Computed values

We ran rev-vdW-DF2 on a two-dimensional structure of Sn4SSe2Te in No. 6 (2-layer stack) (remark: doubtful) and found that its cleavage energy Ecl is 0.44 J/m².